Simulation summary

At the DFT-r2SCAN level, orthorhombic Li2SiS3 (space group Cmc2_1) shows a volume of the unit cell of 469.6 Å³, a number of atoms in the cell of 24 and a volume per atom of 19.57 Å³. According to DFT-r2SCAN, tetragonal Ti2MoPb (space group P4_2/mmc) has a volume of the unit cell of 143.2 Å³ and a number of formula units Z of 2. According to optB88-vdW, VRhZn (space group P4/nmm) has a volume of the unit cell of 82.49 Å³, a number of formula units Z of 2 and a volume per atom of 13.75 Å³. According to DFT-r2SCAN, tetragonal ThBi2 (space group P4/nmm) has a volume of the unit cell of 193.4 Å³, a number of formula units Z of 2 and a volume per atom of 32.24 Å³. According to DFT (LDA), Zn2SnSe4 (space group I-42m) has a volume of the unit cell of 338.0 Å³ and a number of atoms in the cell of 14. According to r2SCAN+U+rVV10, orthorhombic CaCoCl4 (space group Cmcm) has a volume of the unit cell (24 atoms) of 618.7 Å³ and a volume per atom of 25.78 Å³. According to DFT (LDA), tetragonal Pb4CdSe5 (space group I4/mmm) has a volume of the unit cell (20 atoms) of 539.6 Å³. According to rev-vdW-DF2, orthorhombic LiBH4 (space group Pnma) has a volume of the unit cell of 202.8 Å³ and a number of atoms in the cell of 24. According to MS2, Co3Sn2S2 (space group R-3m) has a volume of the unit cell (hexagonal axes) of 326.1 Å³ and a number of formula units Z of 3. At the PET-OMat-S (machine-learned potential) level, Au6In3Sb2 (space group P21/c) shows a volume of the unit cell of 498.4 Å³ and a number of atoms in the cell of 22. At the WC level, tetragonal K5AgO2Se (space group P4/mmm) shows a volume of the unit cell of 247.8 Å³ and a number of atoms in the cell of 9. According to DFT (LDA), simple cubic Sn has a volume of the unit cell (1 atom) of 27.00 Å³. At the vdW-DF-C09 level, rhombohedral GeBi2SeTe3 (space group R3m) shows a volume of the unit cell (hexagonal axes) of 650.6 Å³ and a number of atoms in the cell of 21. According to DFT-PBEsol, orthorhombic KNaAu2Te2 (space group Amm2) (remark: doubtful: it relaxed to a cell whose proportions differ from the given one's by over 8%) has a volume of the unit cell of 384.4 Å³ and a number of formula units Z of 2. According to SOGGA11, orthorhombic Sc3Bi2S (space group Immm) has a volume of the unit cell of 290.9 Å³ and a number of formula units Z of 2. According to DFT-PBE, cubic Hf4Os7Sb6 (space group Im-3m) has a volume of the unit cell (34 atoms) of 629.7 Å³ and a volume per atom of 18.52 Å³. According to DFT-r2SCAN, BiP5 (space group P21/m) has a volume of the unit cell (Z = 2) of 266.0 Å³ and a volume per atom of 22.17 Å³. According to DFT-PBE, zinc-blende ZnSe (space group F-43m) has a volume of the unit cell of 188.8 Å³ and a number of formula units Z of 4. According to DFT-PBEsol, BaPbS2 (space group R-3m) has a volume of the unit cell (hexagonal axes) of 344.1 Å³ and a number of formula units Z of 3. At the DFT-PBEsol level, rock salt GaTe shows a volume of the unit cell (Z = 4) of 195.6 Å³. According to r2SCAN+rVV10, monoclinic ZrO2(CO2) (space group C2) has a volume of the unit cell of 1952 Å³, a number of atoms in the cell of 156 and a volume per atom of 12.51 Å³. At the DFT-r2SCAN level, cubic Pd3Al7 (space group Im-3m) shows a volume of the unit cell (Z = 4) of 663.6 Å³. According to PET-OMat-S (machine-learned potential), monoclinic TaNb2Al12 (space group Cm) has a volume of the unit cell of 512.3 Å³, a number of formula units Z of 2 and a volume per atom of 17.08 Å³. At the DFT-PBE level, PtTe2 (space group P-3m1) shows a volume of the unit cell of 80.28 Å³ and a number of formula units Z of 1. According to HISS, tetragonal Nb2MoPd (space group P4/mmm) has a volume of the unit cell of 65.75 Å³ and a number of atoms in the cell of 4. At the DFT-PBEsol level, trigonal Ga3B3As4P2 (space group P3m1) shows a volume of the unit cell of 205.9 Å³ and a number of atoms in the cell of 12. According to DFT-PBE, rhombohedral Al8P7As (space group R3m) has a volume of the unit cell (hexagonal axes, 48 atoms) of 1016 Å³. At the DFT-PBEsol level, monoclinic K2AcScSe4 (space group P2/m) shows a volume of the unit cell of 236.4 Å³ and a number of formula units Z of 1. At the PET-MAD-S 1.6 (machine-learned potential) level, tetragonal Ca4ZnIn (space group P4/mmm) shows a volume of the unit cell of 190.8 Å³ and a number of formula units Z of 1. At the PET-OMAD-S (machine-learned potential) level, pyrochlore La2Ti2O7 (space group Fd-3m) shows a volume of the unit cell of 1124 Å³ and a number of atoms in the cell of 88. At the DFT-r2SCAN level, LaLuOs4P4 (space group P4/mmm) shows a volume of the unit cell of 167.2 Å³ and a number of atoms in the cell of 10. According to MS1, Chevrel-phase Mo3Te4 has a volume of the unit cell (hexagonal axes) of 1070 Å³, a number of atoms in the cell of 42 and a volume per atom of 25.47 Å³.